Within r2SCAN+rVV10, C23H14O (P-1, #2) is found to have an energy above hull of 164 meV/atom, a cohesive energy of 5.62 eV/atom and a density of 1.45 g/cm³.
Within r2SCAN+U+rVV10, Fe2TlLiI8 (C2/m, #12) is found to have an energy above hull of 85 meV/atom, a density of 4.69 g/cm³ and a formation energy with spin-orbit coupling of -0.463 eV/atom.